[DFT-PBEsol] InN2Yb3 (space group P63/mmc, No. 194): volume of the unit cell (12 atoms) = 224.7 Å³, volume per atom = 18.73 Å³
[r2SCAN+rVV10] Re5S2Se4Te4 (space group P3m1, No. 156): volume of the unit cell = 321.0 Å³, number of formula units Z = 1
[DFT-r2SCAN] CHf5N4 (space group I4/m, No. 87): volume of the unit cell = 233.5 Å³, number of formula units Z = 2
[DFT-r2SCAN] AsBaPd2Sb (space group I4/mmm, No. 139): volume of the unit cell = 461.2 Å³, number of formula units Z = 4
[DFT-PBEsol] PbVS3 (space group Cmc21): volume of the unit cell = 449.4 Å³, number of formula units Z = 4, volume per atom = 22.47 Å³
[PET-OMat-S (machine-learned potential)] CoNi5Pt6 (space group Cmmm, No. 65): volume of the unit cell = 320.2 Å³, number of formula units Z = 2, volume per atom = 13.34 Å³
[MACE-MPA-0 (machine-learned potential)] Fe2Ge2La (space group I4/mmm, No. 139): volume of the unit cell (Z = 2) = 177.3 Å³
[DFT-r2SCAN] FeKMn2S4 (space group P2/c, No. 13): volume of the unit cell = 412.3 Å³, number of atoms in the cell = 16, volume per atom = 25.77 Å³